Calculations on In2AlP2As (space group P-3m1) with r2SCAN yield a cell volume of 119.2 Å³, a number of atoms in the cell of 6 and a volume per atom of 19.86 Å³.
Calculations on WGaAl2 (space group I4/mmm) with HSE06 yield a unit-cell volume (Z = 2) of 119.4 Å³.
Calculations on PdSiS4 (space group P-1) with PET-OMAD-S+D3(BJ) (machine-learned potential) yield a volume of the unit cell (6 atoms) of 102.0 Å³ and a volume per atom of 17.00 Å³.
Calculations on Mn3Fe4Ni (space group C2/m) with MEAM (force field) yield a cell volume (Z = 2) of 190.1 Å³.
With PBE, we obtain for SrHfO3 (space group Imma) a cell volume (Z = 4) of 279.8 Å³.
With PBEsol, we obtain for Na2GeCl4 (space group Cmmm) a cell volume V (14 atoms) of 352.1 Å³.
Calculations on B6N5As (space group Pmm2) with GFN1-xTB (tight binding) yield a unit cell volume of 84.23 Å³ and a number of atoms in the cell of 12.
Calculations on SrPbPI (space group Pmm2) with PBE yield a volume of the conventional unit cell of 182.2 Å³ and a number of atoms in the cell of 4.
Calculations on V4C3N (space group Pm-3m) with PBEsol yield a unit cell volume (Z = 1) of 69.30 Å³.
With r2SCAN, we obtain for Fe6Rh3N (space group R-3m) a unit cell volume (hexagonal axes) of 732.6 Å³, a number of formula units Z of 6 and a volume per atom of 12.21 Å³.
Calculations on Ni3P (space group I-4) with LDA yield a cell volume V of 327.7 Å³, a number of formula units Z of 8 and a volume per atom of 10.24 Å³.
With r2SCAN+U+rVV10, we obtain for Pb4Fe3ScO4(BO3)4 (space group P-1) a unit-cell volume (28 atoms) of 354.2 Å³.
Calculations on V6CrFe (space group Cmmm) with r2SCAN yield a unit cell volume of 203.2 Å³ and a number of atoms in the cell of 16.
Calculations on NbPd9Ag2 (space group P4/mmm) with r2SCAN yield a unit cell volume of 185.0 Å³ and a number of atoms in the cell of 12.
Calculations on body-centered cubic Al with PBEsol yield a unit cell volume of 33.26 Å³, a number of atoms in the cell of 2 and a volume per atom of 16.63 Å³.
With PBE, we obtain for ZrWO5 (space group I4mm) a unit cell volume (Z = 2) of 279.0 Å³.